Computed values

According to r2SCAN meta-GGA, Y2HfIr3 [P4/mmm] has a cell volume V (6 atoms) of 114.7 Å³ and a volume per atom of 19.12 Å³. According to PET-OMat-S (machine-learned potential), B2PAs [I-42d] has a volume of the unit cell of 205.0 Å³, a number of formula units Z of 4 and a volume per atom of 12.81 Å³. According to r2SCAN meta-GGA, Hf2RhSi2 [P4/mbm] has a cell volume V (10 atoms) of 161.5 Å³. According to DFT-LDA, SnSi3Ge4 [Pmm2] has a unit cell volume of 181.1 Å³, a number of atoms in the cell of 8 and a volume per atom of 22.64 Å³. At the PET-MAD-S 1.6 (machine-learned potential) level, mercury selenide [R3m] shows a volume of the unit cell (hexagonal axes) of 536.9 Å³ and a number of atoms in the cell of 18. According to GGA-PBEsol, Ba7Cu24ZnO32 [Fmm2] has a conventional cell volume (256 atoms) of 3686 Å³. At the GGA-PBE level, GeSc2Se2Te2 [F222] shows a volume of the conventional unit cell of 752.0 Å³, a number of atoms in the cell of 28 and a volume per atom of 26.86 Å³. At the PBE+D3(BJ) level, CuIn2 [I4/mmm] shows a cell volume V (Z = 2) of 119.3 Å³.